First-principles data

Task: estimate the r2SCAN meta-GGA result for KYGeS4 (space group P21, #4).
Answer: unit cell volume (14 atoms) 358.4 Å³ and volume per atom 25.60 Å³

Q: What does PET-OMAD-S+D3(BJ) (machine-learned potential) give for Cd8Te3Se4S (space group P3m1, #156)?
A: The volume of the unit cell is 461.5 Å³, the number of atoms in the cell is 16 and the volume per atom is 28.84 Å³.

Q: What does r2SCAN meta-GGA give for intermetallic Li2Ni2Ga3 (space group C2/m, #12)?
A: The unit-cell volume is 182.7 Å³ and the number of atoms in the cell is 14.

Q: What does HSE06 hybrid DFT give for Cs8WMo3O16 (space group Pm)?
A: The unit-cell volume (28 atoms) is 677.0 Å³.